r2SCAN run on amorphous Ni50B40Mo10 (remark: a learned potential made the glass) finished: Kubo-Greenwood resistivity at 300 K = 176 μΩ cm
r2SCAN run on amorphous W50B27Ta15Si8 (remark: a learned potential made the glass) finished: Kubo-Greenwood resistivity at 300 K = 181 μΩ cm